Computed values

Q: What does HSE06 give for CuGa2LiSe4 in I-42m, no. 121?
A: The unit cell volume (Z = 2) is 360.4 Å³.

Q: What does HSE06+D3 give for Ti3SO5 in P31m?
A: The unit cell volume is 126.6 Å³ and the number of atoms in the cell is 9.

Task: estimate the HSE06 result for MnO6RhSm2 in P21/c, no. 14.
Answer: unit cell volume (Z = 2) 232.6 Å³

Q: What does PET-MAD-S 1.6 (machine-learned potential) give for AlCaInTe4 in P4/nbm, no. 125?
A: The unit cell volume (Z = 2) is 472.6 Å³ and the volume per atom is 33.76 Å³.

Q: What does AM05 give for AlGaSb2 in P-4m2, no. 115?
A: The unit cell volume is 234.8 Å³ and the number of formula units Z is 2.

Task: estimate the SevenNet-0 (machine-learned potential) result for CGeNb2 in R-3m, no. 166.
Answer: unit cell volume (hexagonal axes, 12 atoms) 176.1 Å³

Q: What does LDA give for GaAlP2 in P-4m2?
A: The unit cell volume is 80.34 Å³ and the number of formula units Z is 1.

Task: estimate the r2SCAN result for HgLa2Sr2Tl2Zn in P-4m2, no. 115.
Answer: unit cell volume (8 atoms) 246.3 Å³

Task: estimate the r2SCAN+rVV10 result for CdHg2In3Sb3Se3 in Cm.
Answer: unit cell volume (24 atoms) 765.7 Å³

Task: estimate the r2SCAN-L result for Ba2TiTaO6 in Fm-3m.
Answer: unit cell volume 533.9 Å³ and number of formula units Z 4

Task: estimate the r2SCAN result for Cu3F5O in P21, no. 4.
Answer: unit cell volume (18 atoms) 193.1 Å³

Task: estimate the SevenNet-0 (machine-learned potential) result for strontium nitride bromide in R-3m, no. 166.
Answer: unit cell volume (hexagonal axes, Z = 3) 300.6 Å³

Q: What does PET-MAD-S 1.6 (machine-learned potential) give for Br5LiNa4 in I4/mmm, no. 139?
A: The unit cell volume is 506.0 Å³ and the number of atoms in the cell is 20.

Q: What does PBEsol give for Au2CdSn in F-43m, no. 216 (remark: doubtful)?
A: The unit cell volume is 319.5 Å³, the number of formula units Z is 4 and the volume per atom is 19.97 Å³.

Task: estimate the LDA result for AlAs2In2P in I-4m2, no. 119.
Answer: unit cell volume (Z = 2) 296.4 Å³ and volume per atom 24.70 Å³

Q: What does r2SCAN+rVV10 give for BaCu in P63/mmc, no. 194?
A: The unit cell volume is 278.6 Å³, the number of formula units Z is 4 and the volume per atom is 34.82 Å³.

Q: What does r2SCAN+U give for Bi2FeO6 in P321?
A: The unit cell volume (Z = 3) is 348.8 Å³.

Q: What does PBEsol give for AuCoP in P4/nmm, no. 129?
A: The unit cell volume (Z = 2) is 81.08 Å³ and the volume per atom is 13.51 Å³.

Task: estimate the PBE result for AuCs2F6Pd in Fm-3m, no. 225.
Answer: unit cell volume (Z = 4) 730.2 Å³ and volume per atom 18.26 Å³

Q: What does r2SCAN give for K2SiTe3 in P-1?
A: The unit cell volume is 463.8 Å³ and the number of atoms in the cell is 12.

Q: What does PET-MAD-S 1.6 (machine-learned potential) give for TaW7 in Immm, no. 71?
A: The unit cell volume (Z = 2) is 258.6 Å³.

Q: What does PBE+D3(BJ) give for VSnS4 in P2/m?
A: The unit cell volume is 116.9 Å³, the number of formula units Z is 1 and the volume per atom is 19.49 Å³.

Q: What does r2SCAN give for LaCo3Ga2 in P6/mmm?
A: The unit cell volume (Z = 1) is 94.86 Å³.

Q: What does MACE-MPA-0+D3(BJ) (machine-learned potential) give for tellurium dioxide in P42/mbc, no. 135?
A: The unit cell volume is 403.1 Å³ and the number of formula units Z is 8.